Simulation summary

- tetragonal SrPt2Sn2 [#129]: r²SCAN density 10.2 g/cm³
- rhombohedral Pb4SnTeS4 [#160]: r²SCAN+rVV10 mean electron effective mass 0.18 m_e
- triclinic Ba2Pt7O18 [#2]: r²SCAN energy above hull 0.0 meV/atom, cohesive energy 4.54 eV/atom, density 9.77 g/cm³, formation energy with spin-orbit coupling -1.050 eV/atom
- trigonal ordered Pt2AgSe1.5S1.5 [#156]: MACE-MPA-0 (machine-learned potential) volume 20 Å³/atom
- non-crystalline Hf0.66Si0.29Al0.05O1.975: r²SCAN (remark: a learned potential made the glass) static dielectric constant 13.756
- monoclinic TaOI2Br [#12]: r²SCAN+rVV10 volume 29 Å³/atom
- VFeCoZn [F-43m]: r²SCAN mean Bader charge (V) 0.92 e, mean Bader charge (Fe) -0.29 e, mean Bader charge (Co) -0.51 e, mean Bader charge (Zn) -0.11 e
- trigonal InGa2Al3P6 [#156]: PET-OMat-S (machine-learned potential) shear modulus (Hill average) 43.21 GPa, Young's modulus (Hill average) 108.7 GPa, elastic constant C11 135.7 GPa, elastic constant C12 50.04 GPa, elastic constant C13 35.34 GPa, elastic constant C33 160.9 GPa
- rhombohedral CdGa4Sb4S [#160], at 300 K: r²SCAN+rVV10 frequency below which heat is carried (50%) 36 cm-1, frequency below which heat is carried (90%) 83 cm-1
- SmNi2B2 [C2/c]: r²SCAN nearest neighbours (B–B) 1.77 Å, nearest neighbours (Ni–B) 2.03 Å, nearest neighbours (Sm–B) 2.73 Å
- Sr2Au6ZnSn [C2/m]: r²SCAN field gradient Vzz (Sr) 0.84 ×10²¹ V/m², field gradient's asymmetry (Sr) 0.49, quadrupole coupling size (Sr) 6.16 MHz, highest NQR line (Sr) 1.01 MHz, field gradient Vzz (Zn) -6.16 ×10²¹ V/m², field gradient's asymmetry (Zn) 0.33
- monoclinic Ba3YPtRuO9 [#12]: r²SCAN mean spins with what they induce (Ru) 2.91 μB
- LiY2Ti2O5S2 [Immm]: r²SCAN absorption of a small sphere in water (400 to 700 nm) 1.2 μm²/μm³, absorption of a small sphere in water (700 to 1350 nm) 7.8 μm²/μm³
- tetragonal ordered Zr0.5Ti1.5As [#107]: r²SCAN width of hyperbolic range 0.00 eV, mean interband ε2 from 800 to 2500 nm 34
- rhombohedral Cs2BaP2O6 [#166]: r²SCAN hole mass (in the ab plane) 2.5 m_e, hole mass (along c) 1.6 m_e
- β-Ga2O3 [C2/m], In on Ga's site next to a vacancy of Ga: PBE0 (remark: In_Ga–v_Ga(+1) can rearrange into a lower defect; In_Ga–v_Ga can rearrange into a lower defect; the host may rearrange around In_Ga–v_Ga(+1)) transition level above valence band (+1/0) 1.17 eV
- orthorhombic Sr2NiSn6 [#38]: r²SCAN interband ε2 (3 eV) 11, interband ε2 (5 eV) 6.5
- cubic ThPt3 [#221], (110) face: r²SCAN surface energy 1.6 J/m2
- triclinic C17H12Cl5N4Re [#2]: r²SCAN+rVV10 energy above hull 301 meV/atom, cohesive energy 5.04 eV/atom, density 2.17 g/cm³, formation energy with spin-orbit coupling -0.095 eV/atom
- monoclinic KHgPS4 [#11]: r²SCAN+rVV10 electron density of states mass 1.9 m_e, effective density of conduction states at 300 K 6.4e+19 per cm³, distance to the next conduction band 0.54 eV, hole mass 1.5 m_e, hole density of states mass 2.9 m_e, effective density of valence states at 300 K 1.3e+20 per cm³
- trigonal Y3PtLi2 [#164], on the lattice of Y3PtZn2: LAK calculated band gap 0.0 eV
- non-crystalline AlSrLaOxNy (Al:Sr:La = 75:15:10, O:N = 64:36): r²SCAN+rVV10 (remark: a learned potential made the glass; this method failed its lab check; its conductivities tend to be low) Allen-Feldman thermal conductivity at 300 K 0.948 W/(m K), thermal diffusivity at 300 K 0.436 mm²/s
- Ti4NbRh5 [P4/mmm]: r²SCAN nearest neighbours (Ti–Rh) 2.60 Å, nearest neighbours (Nb–Rh) 2.87 Å
- HfZrS2Se2 [Cm], sheet, 3 layers: r²SCAN+D3(BJ) cleavage energy 0.4 J/m2
- monoclinic AgCdAlTe3 [#8], Si dopant on an Al site: r²SCAN+rVV10 with HSE06 band edges transition level above valence band (+1/0) 0.78 eV, transition level below conduction band (+1/0) 0.54 eV, transition level above valence band (0/-1) 1.13 eV, transition level below conduction band (0/-1) 0.20 eV
- tetragonal Ag6SiO4(SO4) [#141], free carriers (electrons): HSE06 with spin–orbit coupling highest power factor over relaxation time (300 K) 3.4 ×10¹⁰ W/(m K² s), highest power factor over relaxation time (600 K) 8.9 ×10¹⁰ W/(m K² s), highest power factor over relaxation time (900 K) 16 ×10¹⁰ W/(m K² s)
- CaRh3GaGe [P-6m2]: r²SCAN mean Bader basin volume (Ca) 13.9 Å³, mean Bader basin volume (Rh) 20.2 Å³, mean Bader basin volume (Ga) 13.3 Å³, mean Bader basin volume (Ge) 14.7 Å³
- orthorhombic CsCuS4 [#19]: r²SCAN+rVV10 and r²SCAN (remark: signs depend on the cell's orientation) piezoelectric stress coefficient (e14) -0.03 C/m², piezoelectric stress coefficient (e25) -0.13 C/m², piezoelectric stress coefficient (e36) -0.02 C/m²
- C15b Laves phase MgCu4Sn: r²SCAN formation energy -0.1 eV/atom
- rhombohedral Sc7BCl12 [#146]: r²SCAN shifted to the HSE06 gap calculated onset above band gap 0.04 eV, onset of direct absorption at 10 per μm 1.08 eV, efficiency of an ideal solar cell 0.5 μm thick by direct absorption 29.3 %
- orthorhombic C6H2Br2N2O [#19], at 3 GPa: r²SCAN+D3(BJ)-ATM mean electron effective mass 3.24 m_e
- orthorhombic ordered AlP0.5As0.25Sb0.25 [#38]: N12 (remark: doubtful) mean electronic relative permittivity 9.122, long-wavelength refractive index (mean over directions) 3.020